{"formula": "TlFeCl₆", "sg": "R3̄", "xc": "PBEsol+SOC", "remark": "other calculations of this phase find no net moment", "total magnetic moment [μB per formula unit]": 4.99}
{"formula": "IrO2", "sg": "P42/mnm", "xc": "r2SCANh", "total magnetic moment [μB per formula unit]": 0.83}
{"formula": "FeNi2GaN", "sg": "P4/mmm", "xc": "r²SCAN", "total magnetic moment [μB per formula unit]": 2.20}
{"formula": "Sc₂Te₂Se", "sg": "Immm", "xc": "r2SCAN+rVV10", "total magnetic moment [μB per formula unit]": 0.00}
{"formula": "W₂N", "sg": "P6₃/mmc", "xc": "rev-vdW-DF2", "total magnetic moment [μB per formula unit]": 0.00}
{"formula": "CaLu₂Po₄", "sg": "Cmmm", "xc": "r2SCAN+rVV10", "total magnetic moment [μB per formula unit]": 0.00}
{"formula": "CeB₆", "sg": "Pm3̄m", "xc": "rev-vdW-DF2", "total magnetic moment [μB per formula unit]": 0.8}
{"formula": "Pu₃Pb", "sg": "P4mm", "xc": "PBEsol+SOC", "total magnetic moment [μB per formula unit]": 0.00}
{"formula": "Li3AgO2", "sg": "Ibam", "xc": "r²SCAN", "total magnetic moment [μB per formula unit]": 0.00}
{"formula": "Ti₃WAu₂", "sg": "P4/mmm", "xc": "HSE", "remark": "doubtful; another spin order may be lower", "total magnetic moment [μB per formula unit]": 1.15}
{"formula": "La3AgSnS7", "sg": "P63", "xc": "HSE06+D3", "total magnetic moment [μB per formula unit]": 0.00}
{"formula": "GdGa₂Sb", "sg": "P4/mmm", "xc": "GGA-PBEsol", "remark": "another spin order may be lower", "total magnetic moment [μB per formula unit]": 6.92}
{"formula": "CsRh₂Sb₂", "sg": "I4/mmm", "xc": "r²SCAN", "total magnetic moment [μB per formula unit]": 0.00}
{"formula": "CuUO₂Cl₄", "sg": "P1̄", "xc": "r²SCAN", "remark": "the magnetic order is undecided", "total magnetic moment [μB per formula unit]": 1.00}
{"formula": "V₃Mn", "sg": "Pm3̄n", "xc": "GGA-PBE", "total magnetic moment [μB per formula unit]": 0.00}
{"formula": "CrS", "sg": "F-43m", "xc": "r²SCAN", "remark": "the magnetic order is undecided", "total magnetic moment [μB per formula unit]": 4.0}